Computed values

h-boron nitride (space group P63/mmc, No. 194), Mg–Be defect pair (Mg_{B}–Be_{B}) by HSE06 (remark: Be_B–Mg_B(0) has rearranged away from the named sites; Be_B–Mg_B(-1) has rearranged away from the named sites) => transition level above valence band (0/-1) 1.65 eV, transition level below conduction band (0/-1) 3.90 eV